{"formula": "monoclinic C₅H₉BCl₃CuNO₃", "sg": "Cc, No. 9", "xc": "r²SCAN+rVV10 shifted to the HSE06 gap", "refractive index at 589 nm (along b)": 1.66, "refractive index at 589 nm (at 4° from a)": 1.78, "refractive index at 589 nm (nearly perpendicular to the ab plane)": 1.80}
{"formula": "monoclinic Tl₂(SH)Cl", "sg": "P2₁/m, No. 11", "xc": "r²SCAN+rVV10 shifted to the HSE06 gap", "refractive index at 589 nm (at 25° from c)": 2.46, "refractive index at 589 nm (at 47° from a)": 2.62, "refractive index at 589 nm (along b)": 2.78}
{"formula": "Rb4YbI6", "sg": "R-3c", "xc": "r²SCAN shifted to the HSE06 gap + SOC", "refractive index at 589 nm (across c)": 1.76, "refractive index at 589 nm (along c)": 1.77}
{"formula": "orthorhombic cesium barium neptunium oxide Cs₂BaNpO₅", "sg": "Immm, No. 71", "xc": "r²SCAN shifted to the HSE06 gap", "refractive index at 589 nm (along a)": 1.90, "refractive index at 589 nm (along b)": 1.95, "refractive index at 589 nm (along c)": 1.92}
{"formula": "monoclinic LiVP₂O₇", "sg": "P2₁, No. 4", "xc": "r²SCAN+U shifted to the HSE06 gap", "refractive index at 589 nm (nearly perpendicular to the ab plane)": 1.66, "refractive index at 589 nm (along b)": 1.68, "refractive index at 589 nm (at 6° from a)": 1.71}
{"formula": "Sr2ErRuO6", "sg": "P21/c", "xc": "r²SCAN shifted to the HSE06 gap", "refractive index at 589 nm (at 11° from a)": 2.34, "refractive index at 589 nm (along b)": 2.34, "refractive index at 589 nm (at 24° from c)": 2.39}
{"formula": "rhombohedral nickel manganese chromium sulfide NiMn₃Cr₈S₁₆", "sg": "R3m, No. 160", "xc": "r²SCAN shifted to the HSE06 gap", "refractive index at 589 nm (across c)": 2.99, "refractive index at 589 nm (along c)": 3.45}
{"formula": "orthorhombic I₃Cl", "sg": "Cmc2₁, No. 36", "xc": "r²SCAN+rVV10 shifted to the HSE06 gap", "refractive index at 589 nm (along a)": 1.69, "refractive index at 589 nm (along b)": 2.76, "refractive index at 589 nm (along c)": 3.25}
{"formula": "Sn5S2Br6", "sg": "C2/m", "xc": "r²SCAN+rVV10 shifted to the HSE06 gap", "refractive index at 589 nm (at 34° from c)": 2.78, "refractive index at 589 nm (along b)": 2.92, "refractive index at 589 nm (at 24° from a)": 2.94}
{"formula": "LiMgPS4", "sg": "I-4", "xc": "r²SCAN shifted to the HSE06 gap", "refractive index at 589 nm (across c)": 2.11, "refractive index at 589 nm (along c)": 2.05}
{"formula": "orthorhombic Gd₂SiO₄Te", "sg": "Pbcm, No. 57", "xc": "r²SCAN shifted to the HSE06 gap", "refractive index at 589 nm (along a)": 2.44, "refractive index at 589 nm (along b)": 2.45, "refractive index at 589 nm (along c)": 2.37}
{"formula": "monoclinic barium niobium oxide Ba₂Nb₂O₇", "sg": "C2/m, No. 12", "xc": "r²SCAN shifted to the HSE06 gap", "refractive index at 589 nm (at 22° from a)": 1.77, "refractive index at 589 nm (along b)": 1.85, "refractive index at 589 nm (at 33° from c)": 1.85}